Computed values

MnCoGe (space group P6_3/mmc) (uniaxial strain ε = -2.25% along [11-20]) was studied in PBEsol+DMFT, where its long-time d-shell moment in the paramagnet (maximum over sites) equals 2.714 μ_B and its max. instantaneous d moment equals 3.067 μ_B.